| crystal | symmetry | system | method | result |
|---|---|---|---|---|
| LiB13C2 | Imma | at 600 K | DFT-r2SCAN | cubic-to-harmonic force ratio in percent at classical thermal displacements 18; four-phonon percentage of the total scattering rate of heat-carrying phonons 19; percentage of κ_lat carried by phonon coherences 14 |
| VO2 | I4/m | at T = 600 K | r²SCAN+U | cubic-to-harmonic force ratio in percent at classical thermal displacements 21; four-phonon percentage of the total scattering rate of heat-carrying phonons 11; percentage of κ_lat carried by phonon coherences 12 |
| GdBi2O4Br | P4/mmm | at T = 300 K | DFT-r2SCAN | cubic-to-harmonic force ratio in percent at classical thermal displacements 15; four-phonon percentage of the total scattering rate of heat-carrying phonons 11; percentage of κ_lat carried by phonon coherences 3 |
| YCoB2 | Pnma | at T = 300 K | DFT-r2SCAN | cubic-to-harmonic force ratio in percent at classical thermal displacements 14; four-phonon percentage of the total scattering rate of heat-carrying phonons 4; percentage of κ_lat carried by phonon coherences 1 |
| apatite-type Ba5Os3O15Cl | - | at T = 600 K | DFT-r2SCAN | cubic-to-harmonic force ratio in percent at classical thermal displacements 23; four-phonon percentage of the total scattering rate of heat-carrying phonons 22; percentage of κ_lat carried by phonon coherences 55 |
| SrCo2V2O8 | I41cd | at T = 600 K | r²SCAN+U | cubic-to-harmonic force ratio in percent at classical thermal displacements 21; four-phonon percentage of the total scattering rate of heat-carrying phonons 18; percentage of κ_lat carried by phonon coherences 64 |
| BaGa2Se4 | I422 | at T = 600 K | r²SCAN+rVV10 | cubic-to-harmonic force ratio in percent at classical thermal displacements 27; four-phonon percentage of the total scattering rate of heat-carrying phonons 16; percentage of κ_lat carried by phonon coherences 9 |
| MgMo2O4 | Fd-3m | at T = 600 K | r²SCAN+U | cubic-to-harmonic force ratio in percent at classical thermal displacements 24; four-phonon percentage of the total scattering rate of heat-carrying phonons 31; percentage of κ_lat carried by phonon coherences 4 |
| PbFCl-type BaBrF | - | at T = 300 K | r²SCAN+rVV10 | cubic-to-harmonic force ratio in percent at classical thermal displacements 20; four-phonon percentage of the total scattering rate of heat-carrying phonons 14; percentage of κ_lat carried by phonon coherences 4 |
| Li2Sn(OH)6·2H2O | P21/c | at 300 K | r²SCAN+rVV10 | cubic-to-harmonic force ratio in percent at classical thermal displacements 21 |
| CuZn2F6 | P21/c | at T = 300 K | DFT-r2SCAN | cubic-to-harmonic force ratio in percent at classical thermal displacements 23; four-phonon percentage of the total scattering rate of heat-carrying phonons 10; percentage of κ_lat carried by phonon coherences 21 |
| corundum-type Tm2S3 | - | at T = 300 K | DFT-r2SCAN | cubic-to-harmonic force ratio in percent at classical thermal displacements 18; four-phonon percentage of the total scattering rate of heat-carrying phonons 6; percentage of κ_lat carried by phonon coherences 2 |
| YGe3 | Cmcm | at 300 K | DFT-r2SCAN | cubic-to-harmonic force ratio in percent at classical thermal displacements 20; four-phonon percentage of the total scattering rate of heat-carrying phonons 30; percentage of κ_lat carried by phonon coherences 10 |
| MgZrN2 | I41/amd | at T = 300 K | DFT-r2SCAN | cubic-to-harmonic force ratio in percent at classical thermal displacements 11; four-phonon percentage of the total scattering rate of heat-carrying phonons 10; percentage of κ_lat carried by phonon coherences 4 |
| TaMnCoAl | F-43m | at T = 300 K | DFT-r2SCAN | cubic-to-harmonic force ratio in percent at classical thermal displacements 9; four-phonon percentage of the total scattering rate of heat-carrying phonons 1; percentage of κ_lat carried by phonon coherences 0.00 |
| half-Heusler HoPtSb | - | at T = 300 K | DFT-r2SCAN | cubic-to-harmonic force ratio in percent at classical thermal displacements 16; four-phonon percentage of the total scattering rate of heat-carrying phonons 8; percentage of κ_lat carried by phonon coherences 1 |
| MgAl2SiN4 | I-42m | at T = 300 K | DFT-r2SCAN | cubic-to-harmonic force ratio in percent at classical thermal displacements 12; four-phonon percentage of the total scattering rate of heat-carrying phonons 2; percentage of κ_lat carried by phonon coherences 0.00 |
| Cd2GeAs4 | Pnma | at 600 K | DFT-r2SCAN | cubic-to-harmonic force ratio in percent at classical thermal displacements 26; four-phonon percentage of the total scattering rate of heat-carrying phonons 21; percentage of κ_lat carried by phonon coherences 12 |
| TbNbO4 | C2/c | at T = 600 K | DFT-r2SCAN | cubic-to-harmonic force ratio in percent at classical thermal displacements 20; four-phonon percentage of the total scattering rate of heat-carrying phonons 14; percentage of κ_lat carried by phonon coherences 23 |
| MnPSe4 | C2/m | at T = 300 K | r²SCAN+rVV10 | cubic-to-harmonic force ratio in percent at classical thermal displacements 17; four-phonon percentage of the total scattering rate of heat-carrying phonons 4; percentage of κ_lat carried by phonon coherences 1 |
| MnBO3 | C2/c | at 300 K | r²SCAN+U | cubic-to-harmonic force ratio in percent at classical thermal displacements 13; four-phonon percentage of the total scattering rate of heat-carrying phonons 5; percentage of κ_lat carried by phonon coherences 2 |
| LiBaP | P63/mmc | at 300 K | r²SCAN+rVV10 | cubic-to-harmonic force ratio in percent at classical thermal displacements 17; four-phonon percentage of the total scattering rate of heat-carrying phonons 8; percentage of κ_lat carried by phonon coherences 2 |
| Mn5O8 | C2/m | at 600 K | r²SCAN+U | cubic-to-harmonic force ratio in percent at classical thermal displacements 19; four-phonon percentage of the total scattering rate of heat-carrying phonons 10; percentage of κ_lat carried by phonon coherences 8 |
| Ba2SrAl2As4 | C2/m | at 300 K | r²SCAN+rVV10 | cubic-to-harmonic force ratio in percent at classical thermal displacements 19; four-phonon percentage of the total scattering rate of heat-carrying phonons 6; percentage of κ_lat carried by phonon coherences 3 |